Simulation summary

According to r2SCAN+rVV10, Zr3AgAu5Al3 intermetallic (Imm2) has a unit cell volume of 429.5 Å³ and a number of atoms in the cell of 24.

At the r2SCAN+rVV10 level, Sc2GeSe4 (R-3m) shows a conventional cell volume (hexagonal axes, Z = 3) of 498.3 Å³ and a volume per atom of 23.73 Å³.

According to r2SCAN meta-GGA, CrNbN2 (P63/mmc) has a unit-cell volume of 79.36 Å³, a number of formula units Z of 2 and a volume per atom of 9.920 Å³.

According to r2SCAN meta-GGA, Ba2TaMoO6 (P4/mmm) has a unit-cell volume of 136.7 Å³ and a number of formula units Z of 1.

According to r2SCAN+U+rVV10, Ni(OH)2 (P-3m1) has a unit cell volume of 37.80 Å³, a number of atoms in the cell of 5 and a volume per atom of 7.560 Å³.

At the DFT (PBEsol) level, La6NiSn2 intermetallic (Fm-3m) shows a volume of the conventional unit cell of 1053 Å³ and a number of formula units Z of 4.

At the HSE06 hybrid DFT level, Rh7Co intermetallic (Fm-3m) (remark: not the ground state) shows a cell volume V (32 atoms) of 430.6 Å³.

According to r2SCAN+U+rVV10, Mn6Ge11O28 (P-1) has a unit cell volume of 483.8 Å³ and a number of atoms in the cell of 45.